formula, symmetry, functional, result
Na2CdSnS4, "I-4, #82", Boltzmann equation in the hybrid HSE06, "share of the lattice thermal conductivity that is tunnelling between modes at 300 K by the Boltzmann equation in HSE06 5.53 %; ratio of the best direction's lattice thermal conductivity to the worst's at 300 K by the Boltzmann equation in HSE06 1.07; lattice thermal conductivity in its worst direction at 300 K by the Boltzmann equation in HSE06 2.36 W/(m K); mean width of the phonons, as a share of their frequency, at 300 K by the Boltzmann equation in HSE06 3.09 %; mean lattice thermal conductivity in HSE06 at 300 K 2.4 W/(m K)"
Ba16TaP7O24N8, "Cm, #8", r²SCANh, net magnetic moment 0.00 μB per atom
PuCl6, "R-3, #148", r²SCAN+rVV10, electron density of states mass 12 m_e; effective density of conduction states at 300 K 1e+21 per cm³; distance to the next conduction band of its spin 0.00 eV; distance to the conduction bottom of the other spin 0.95 eV; hole mass 4.5 m_e; hole density of states mass 7.2 m_e
Rb2ZnSnBr6, "R-3, #148", r²SCAN+rVV10, "electrons per atom (filled shells, Rb 4p) 6.0; band centre from the valence band top (filled shells, Rb 4p) -10.42 eV; electrons per atom (filled shells, Zn 3d) 10; band centre from the valence band top (filled shells, Zn 3d) -6.70 eV; electrons per atom (filled shells, Sn 5s) 1.9; band centre from the valence band top (filled shells, Sn 5s) -5.20 eV"